First-principles data

r2SCAN predicts that Sc2Pd5Au5 (C2/m) has an avg. Bader vol. (Sc) of 9.9 Å^3, an avg. Bader vol. (Pd) of 16.9 Å^3 and an avg. Bader vol. (Au) of 18.9 Å^3.

r2SCAN predicts that tetragonal AgAu4Ga3Y2 (P-4m2) has an avg. Bader vol. (Y) of 16.7 Å^3, an avg. Bader vol. (Ag) of 19.6 Å^3, an avg. Bader vol. (Au) of 24.8 Å^3 and an avg. Bader vol. (Ga) of 15.8 Å^3.

r2SCAN gives monoclinic HgK2Np3O12 (C2/m) an avg. Bader vol. (K) of 22.5 Å^3, an avg. Bader vol. (Hg) of 20.7 Å^3, an avg. Bader vol. (Np) of 13.6 Å^3 and an avg. Bader vol. (O) of 16.5 Å^3.

r²SCAN+rVV10 gives monoclinic As2La6N (P21/c) an avg. Bader vol. (La) of 29.0 Å^3, an avg. Bader vol. (As) of 32.2 Å^3 and an avg. Bader vol. (N) of 14.6 Å^3.

r2SCAN gives tetragonal Al2CuLaRh (P4/nmm) an avg. Bader vol. (La) of 21.8 Å^3, an avg. Bader vol. (Rh) of 24.8 Å^3, an avg. Bader vol. (Cu) of 25.0 Å^3 and an avg. Bader vol. (Al) of 10.9 Å^3.

r2SCAN predicts that rhombohedral Au8CaSn3 (R3m) has an avg. Bader vol. (Ca) of 13.6 Å^3, an avg. Bader vol. (Au) of 20.8 Å^3 and an avg. Bader vol. (Sn) of 23.1 Å^3.

r²SCAN+rVV10 predicts that monoclinic Rb2Se4SmY (P2/m) has an avg. Bader vol. (Rb) of 28.2 Å^3, an avg. Bader vol. (Sm) of 18.7 Å^3, an avg. Bader vol. (Y) of 15.5 Å^3 and an avg. Bader vol. (Se) of 38.8 Å^3.

r2SCAN predicts that inverse Heusler InMn2Ni has an avg. Bader vol. (Mn) of 13.3 Å^3, an avg. Bader vol. (Ni) of 14.9 Å^3 and an avg. Bader vol. (In) of 18.0 Å^3.

r2SCAN predicts that Y8Si5As (I-4) has an avg. Bader vol. (Y) of 16.9 Å^3, an avg. Bader vol. (Si) of 34.0 Å^3 and an avg. Bader vol. (As) of 33.2 Å^3.

r²SCAN+rVV10 gives monoclinic C16H20N2 (P21/c) an avg. Bader vol. (C) of 10.3 Å^3, an avg. Bader vol. (H) of 6.5 Å^3 and an avg. Bader vol. (N) of 11.1 Å^3.

r²SCAN+rVV10 predicts that FrSn2Cl5 (I4/mcm) has an avg. Bader vol. (Fr) of 40.9 Å^3, an avg. Bader vol. (Sn) of 22.4 Å^3 and an avg. Bader vol. (Cl) of 31.3 Å^3.

r2SCAN gives tetragonal Al7La2Pd (P-4m2) an avg. Bader vol. (La) of 23.4 Å^3, an avg. Bader vol. (Pd) of 27.5 Å^3 and an avg. Bader vol. (Al) of 18.9 Å^3.

r2SCAN gives cubic Dy4Ge6Rh7 (Im-3m) an avg. Bader vol. (Dy) of 14.8 Å^3, an avg. Bader vol. (Rh) of 18.3 Å^3 and an avg. Bader vol. (Ge) of 17.1 Å^3.

r²SCAN+U predicts that orthorhombic MoO4Sc (Pbcn) has an avg. Bader vol. (Sc) of 8.5 Å^3, an avg. Bader vol. (Mo) of 9.4 Å^3 and an avg. Bader vol. (O) of 12.8 Å^3.

r2SCAN predicts that orthorhombic Co2CuLa2 (Immm) has an avg. Bader vol. (La) of 22.8 Å^3, an avg. Bader vol. (Co) of 18.0 Å^3 and an avg. Bader vol. (Cu) of 18.1 Å^3.

r2SCAN predicts that monoclinic As4HfNi3PdZr2 (Pm) has an avg. Bader vol. (Hf) of 13.8 Å^3, an avg. Bader vol. (Zr) of 13.7 Å^3, an avg. Bader vol. (Ni) of 13.1 Å^3, an avg. Bader vol. (Pd) of 18.9 Å^3 and an avg. Bader vol. (As) of 20.9 Å^3.

r2SCAN predicts that tetragonal AuMnTi2 (P4/mmm) has an avg. Bader vol. (Ti) of 11.7 Å^3, an avg. Bader vol. (Mn) of 18.4 Å^3 and an avg. Bader vol. (Au) of 23.1 Å^3.

r2SCAN gives orthorhombic Co6In5Mn (Cmmm) an avg. Bader vol. (Mn) of 12.2 Å^3, an avg. Bader vol. (Co) of 13.9 Å^3 and an avg. Bader vol. (In) of 16.4 Å^3.

r2SCAN predicts that tetragonal Ge4Ir3NiSr2 (P-4m2) has an avg. Bader vol. (Sr) of 17.0 Å^3, an avg. Bader vol. (Ni) of 14.9 Å^3, an avg. Bader vol. (Ir) of 23.9 Å^3 and an avg. Bader vol. (Ge) of 16.3 Å^3.

r²SCAN+rVV10 predicts that monoclinic Ag3Cl7Sn (Cm) has an avg. Bader vol. (Ag) of 21.5 Å^3, an avg. Bader vol. (Sn) of 12.7 Å^3 and an avg. Bader vol. (Cl) of 26.5 Å^3.

r²SCAN+U predicts that monoclinic LaNaNiO6W (P21/m) has an avg. Bader vol. (Na) of 8.5 Å^3, an avg. Bader vol. (La) of 17.1 Å^3, an avg. Bader vol. (Ni) of 8.6 Å^3, an avg. Bader vol. (W) of 8.6 Å^3 and an avg. Bader vol. (O) of 12.7 Å^3.

r²SCAN+U+rVV10 gives triclinic Cl8NW2 (P-1) an avg. Bader vol. (W) of 11.4 Å^3, an avg. Bader vol. (N) of 15.0 Å^3 and an avg. Bader vol. (Cl) of 28.8 Å^3.

r²SCAN+rVV10 gives monoclinic Br4Cl2OsTl2 (C2/m) an avg. Bader vol. (Tl) of 29.8 Å^3, an avg. Bader vol. (Os) of 14.6 Å^3, an avg. Bader vol. (Br) of 31.0 Å^3 and an avg. Bader vol. (Cl) of 26.6 Å^3.

r2SCAN predicts that monoclinic In2O14P4Sr (C2/c) has an avg. Bader vol. (Sr) of 17.1 Å^3, an avg. Bader vol. (In) of 11.5 Å^3, an avg. Bader vol. (P) of 2.8 Å^3 and an avg. Bader vol. (O) of 15.6 Å^3.

r²SCAN+rVV10 predicts that triclinic C24H23BrO3 (P1) has an avg. Bader vol. (C) of 9.8 Å^3, an avg. Bader vol. (H) of 6.7 Å^3, an avg. Bader vol. (O) of 15.0 Å^3 and an avg. Bader vol. (Br) of 38.1 Å^3.

r2SCAN gives ScPt3Zn2 (P-3m1) an avg. Bader vol. (Sc) of 9.2 Å^3, an avg. Bader vol. (Pt) of 20.3 Å^3 and an avg. Bader vol. (Zn) of 10.8 Å^3.

r²SCAN+U predicts that monoclinic F7Fe3O (Cc) has an avg. Bader vol. (Fe) of 7.7 Å^3, an avg. Bader vol. (O) of 15.7 Å^3 and an avg. Bader vol. (F) of 15.6 Å^3.

r²SCAN+rVV10 predicts that trigonal As5MgSn4 (P3m1) has an avg. Bader vol. (Mg) of 6.8 Å^3, an avg. Bader vol. (Sn) of 29.8 Å^3 and an avg. Bader vol. (As) of 35.7 Å^3.

r²SCAN+U gives orthorhombic CuGaO4Rh (Imma) an avg. Bader vol. (Cu) of 11.6 Å^3, an avg. Bader vol. (Ga) of 6.9 Å^3, an avg. Bader vol. (Rh) of 11.5 Å^3 and an avg. Bader vol. (O) of 11.1 Å^3.

r²SCAN+rVV10 gives triclinic NaP2S6Yb (P-1) an avg. Bader vol. (Na) of 10.2 Å^3, an avg. Bader vol. (Yb) of 16.0 Å^3, an avg. Bader vol. (P) of 10.6 Å^3 and an avg. Bader vol. (S) of 30.5 Å^3.

r2SCAN gives Eu2BN2I (P21/m) an avg. Bader vol. (Eu) of 21.2 Å^3, an avg. Bader vol. (B) of 3.9 Å^3, an avg. Bader vol. (N) of 21.5 Å^3 and an avg. Bader vol. (I) of 47.9 Å^3.

r²SCAN+rVV10 gives monoclinic Ba6InPd (C2/m) an avg. Bader vol. (Ba) of 51.8 Å^3, an avg. Bader vol. (Pd) of 44.5 Å^3 and an avg. Bader vol. (In) of 72.5 Å^3.